Li3CrO3H3 in R3 was studied in DFT-HSE06, where its formation energy equals -1.0 eV per atom.
Within DFT-r2SCAN, γ-TiCu is found to have a highest phonon energy of 40 meV.